Calculated properties

Q: What does PBEsol give for Mg4S2SeTe (Amm2, No. 38)?
A: The mean electron mass is 0.24 m_e.

Task: estimate the HSE06 result for TbKGeS4 (P21, No. 4) (remark: 4f levels left out).
Answer: computed band gap 3.4 eV

Task: estimate the MS-PBEl result for the point defect As_Ir in Al3Ir (P63/mmc, No. 194) (x_As = 5.56%).
Answer: density of states within about 0.4 eV of the Fermi level 0.210 states/eV per atom

Task: estimate the r2SCAN result for NdSmO4 (Cm, No. 8).
Answer: electron density of states mass 1.8 m_e, effective density of conduction states at 300 K 6.2e+19 per cm³, distance to the next conduction band 0.55 eV, hole mass 1.5 m_e, hole density of states mass 3.2 m_e and effective density of valence states at 300 K 1.4e+20 per cm³

Q: What does r2SCAN with spin–orbit coupling give for ZnCaSrAsP (Cmc21, No. 36) (remark: The undoped crystal's own electrons and holes change the coefficient by 10 μV/K or more up to 10¹⁸ per cm³ at 900 K, and the second set's often at heavier doping and lower temperature too. Those values hang on the gap, and on giving electrons and holes the same relaxation time. r2SCAN usually makes a gap too narrow. HSE06 gives these bands a gap of 1.39 eV)?
A: The undoped Seebeck coefficient (600 K) is -209 μV/K and the undoped Seebeck coefficient (900 K) is -159 μV/K.

Task: estimate the r2SCAN result for SnPd3Mg2 (P-3m1, No. 164).
Answer: states at Fermi level with spin-orbit coupling 0.33 per eV per atom

Task: estimate the r2SCAN result for Pd5ZrSi (P4/mmm, No. 123).
Answer: mean Bader basin volume (Zr) 12.4 Å³, mean Bader basin volume (Pd) 17.3 Å³ and mean Bader basin volume (Si) 10.6 Å³

Task: estimate the r2SCAN result for Pt2FeMg (P4/mmm, No. 123).
Answer: absorption of a small sphere in water (400 to 700 nm) 11 μm²/μm³ and absorption of a small sphere in water (700 to 1350 nm) 3.1 μm²/μm³